- W3MoSe8 (P-6m2), neutral W vacancy, site 2h at 1/3 2/3 0.25, W-rich: r²SCAN+rVV10 defect formation enthalpy ΔH_f 5.46 eV
- monoclinic GaSr2SbP (P2_1/m), 121Sb Mössbauer spectrum: r²SCAN+rVV10 Sb Mössbauer isomer shift with respect to InSb 0.41 mm/s, Sb quadrupole coupling constant 6.90 mm/s, V_zz at the Sb nucleus -15.7 ×10²¹ V/m², quadrupole asymmetry parameter for antimony 0.88
- orthorhombic Cd3HgO4 (Pmn2_1): r²SCAN + spin-orbit coupling (remark: The undoped crystal's own electrons and holes change the coefficient by 10 μV/K or more up to 10²⁰ per cm³ at 300 K, up to 10²⁰ at 600 K and up to 10²¹ at 900 K, and the second set's often at heavier doping and lower temperature too. Those values, of which some even have their sign reversed, hang on the gap, and on giving electrons and holes the same relaxation time. r2SCAN usually makes a gap too narrow. HSE06 gives these bands a gap of 0.56 eV) intrinsic σ/τ along c at 300 K 0.60 ×10¹⁸ per Ω m s, intrinsic σ/τ along c at 600 K 2.1 ×10¹⁸ per Ω m s, intrinsic σ/τ along c at 900 K 4.1 ×10¹⁸ per Ω m s
- InSn2Bi (R3m): r²SCAN+rVV10 N(E_F) 0.44 per eV per atom
- monoclinic BiBa6P3 (P2_1/m): HSE06 + spin-orbit coupling intrinsic Seebeck coefficient along the direction of highest electrical conductivity at 600 K 283 μV K⁻¹, intrinsic Seebeck coefficient along the direction of highest electrical conductivity at 900 K 275 μV K⁻¹, Seebeck coefficient S of the undoped material at 600 K along the axis of second-highest conductivity -682 μV K⁻¹, Seebeck coefficient S of the undoped material at 900 K along the axis of second-highest conductivity -527 μV K⁻¹, thermoelectric power of the undoped crystal along its least conducting principal axis at 600 K -642 μV K⁻¹, thermoelectric power of the undoped crystal along its least conducting principal axis at 900 K -492 μV K⁻¹
- rhombohedral Ga4Ir2RuMg (R-3m): r²SCAN number of electrons in occupied 4p states per Ga atom 2.3, centroid of the occupied Ga 4p PDOS (E_F = 0) -4.44 eV
- monoclinic Nb2PaNa3N6 (C2/m): r²SCAN average electron effective mass 0.80 m_e
- orthorhombic Pt5Mn (Cmmm): GGA-PBEsol ΔE_f -0.21 eV atom⁻¹
- tetragonal strontium titanium oxide, Va(Ti): r²SCAN with HSE06 band edges (remark: further charges may be stable; By its imaginary polar vibration the perfect crystal would distort at 0 K, and these numbers are for the undistorted form) (+2/+1) level relative to the valence band maximum 0.91 eV, (+1/−4) level relative to the valence band maximum 1.07 eV, (+1/−4) level's depth below the conduction band minimum 2.32 eV
- SrCoRhO6 (P1): HSE largest magnitude of the magnetisation integrated over one Rh-centred atomic sphere 1.08 μB, largest magnitude of the magnetisation integrated over one Co-centred atomic sphere 0.85 μB, largest magnitude of the magnetisation integrated over one O-centred atomic sphere 0.40 μB
- rhombohedral NiCaF6 (R-3): r²SCAN+U+rVV10 shear modulus 20 GPa, Young's modulus 51 GPa
- tetragonal FeBaSi4O10 (P4/nmm): r²SCAN+U mean Fe spin moment together with the spin it induces in its surroundings 4 μB
- K2NiF4-type dibarium stannate, -1% uniaxial strain along [110]: r²SCANh computed min. direct gap 4.691 eV, median of the optical transition energies 10.15 eV
- cubic Fe3MnCo4 (Im-3m): HSE total magnetic moment per atom 2.38 μ_B/atom
- orthorhombic BWO (Aea2): r²SCAN (remark: doubtful: two programs disagree under PBEsol) minimum first-shell distance around O 1.793 Å
- In2Ga2Al2P3Sb2As (P1): r²SCAN energy relative to the composition-weighted average of In4Al2P3Sb2As and Ga4Al2P3Sb2As in their R3 forms 30.37 meV per atom
- tetragonal Al2GaSc5 (I4/mcm): r²SCAN Drude plasma frequency 2.05 eV, rms Fermi velocity ⟨v_F²⟩^(1/2) 1.89 ×10⁵ m/s, bulk resistivity × electron mean free path 24.5 ×10⁻¹⁶ Ω m², lowest Drude plasma frequency 1.51 eV, largest principal plasma frequency 2.27 eV, electrical resistivity times electron mean free path (ρ·λ) for transport along the best axis 20.3 ×10⁻¹⁶ Ω m²
- tetragonal SnMg2SiP4 (I-4): r²SCAN dω_max/dP 8.6 cm-1/GPa, Grueneisen coefficient of the highest-lying vibrational mode 1.31, minimum phonon Gruneisen parameter with a low-frequency cutoff of 50 cm-1 -1.3, K 70 GPa
- monoclinic C5H13ClN2O2S (P2_1/m): r²SCAN+rVV10 E_above_hull 175 meV per atom, cohesive energy 4.06 eV atom⁻¹, crystal density 1.59 g/cm³
- CsNa3Li12Ge4O16 (I4/m): HSE computed E_g (direct) 5.84 eV, computed band gap with SOC 5.78 eV
- Er₃CuSnS₇ (erbium copper tin sulfide) (P6₃), Er on the Sn site, Δμ at the growth limit of lowest defect ΔHf: r²SCAN with HSE06 band edges (remark: further charges may be stable) defect formation energy of the 0 charge state for E_F at the valence band edge 2.12 eV, defect formation energy of the -1 charge state for E_F at the valence band edge 2.54 eV
- monoclinic ZnPt4Si3 (Pm): r²SCAN optical reflectivity R at 450 nm 49 %, optical reflectivity R at 550 nm 46 %, optical reflectivity R at 633 nm 47 %, optical reflectivity R at 650 nm 47 %
- weberite-type TaY3O7 (C222_1): r²SCAN crystal density 6.35 g/cm³, formation energy with respect to competing phases -12 meV per atom, cohesive energy 7.37 eV atom⁻¹
- orthorhombic Al8Ni2PtIrAg4 (Fmm2): GGA-PBEsol electronic density of states near the Fermi level (within about 0.4 eV) 0.309 states/eV per atom